First-principles data

In experiments on TiN (Fm-3m) at ambient pressure, the plasma energy is 7 eV. rock-salt TiN in Fm-3m (at 6 GPa) was studied in PW91, where its DOS near E_F (about ±0.2 eV) equals 0.419 states/eV per atom, its ⟨v_F⟩ equals 7.058 10⁵ m/s, its direction-averaged Drude plasma frequency equals 7.760 eV and its mean ρ_0 × λ over crystal directions equals 5.977 10⁻¹⁶ Ω m².
Nd4Ru3OsSi4 in P-4m2, no. 115 was studied in r²SCAN (remark: 4f moments left out), where its magnetic moment equals 0.00 μ_B/atom.
Within r²SCAN+rVV10, Na3Y4Ir2I6 in Pm, no. 6 is found to have a V/N of 30.6 Å^3/atom.
Ca4Hg3Zn4F18 in P-1, no. 2 was studied in r²SCAN with independent particles and HSE06's gap, where its ε_∞ (IPA) equals 3.07, its spread in the absorption edge across light polarizations equals 1.36 eV, its photovoltaic efficiency limit for an absorber thickness of 500 nm equals 1.4 % and its α(589 nm) equals 0.00 per μm.
Measurements on BaS (NaCl structure, Fm-3m) at ambient pressure find a smallest direct gap of 3.94 eV (2 K, at X). NaCl-type BaS (at p = 0.5 GPa) was studied in HSE06@PBE, where its calculated direct gap E_g,dir equals 3.120 eV.
EuB4O7 in P1, no. 1 was studied in r²SCAN, where its formation energy per atom equals -2.72 eV per atom.
Within G0W0 with the Wannier-Mott model (from r²SCAN), GaSi2P in R3m (remark: estimated for the indirect exciton, with the direct one at 2.11 eV, and with the binding by the Wannier-Mott model) is found to have a calculated E_g^opt (G0W0+BSE) of 1.64 eV.
Within PET-MAD-S 1.6 (machine-learned potential), GaBP2 in P-4m2 is found to have a lowest optical-branch frequency at the BZ center (negative for an imaginary mode) of 185.6 1/cm.